Calculated properties

r2SCAN+U gives CoFeAlO4 (P4_122) a Co phonon band center of 217 cm^-1, a Fe phonon band center of 255 cm^-1, an Al phonon band center of 412 cm^-1 and an O phonon band center of 480 cm^-1.
r2SCAN+rVV10 gives rhombohedral Cs2O(0001)/tetragonal SrO2(001) a work of separation of 0.281 J/m², a shortest distance across the interface of 3.07 Å and an interface dipole potential step ΔV of -0.297 eV.
HSE06 gives FePd2O6 (P-31m) a calculated band gap Eg of 1.32 eV.
r2SCAN gives Sc3Ru2Rh (P4/mmm) a real part of the dielectric function at 633 nm of 2.3 and an imaginary permittivity ε″ at 633 nm of 10.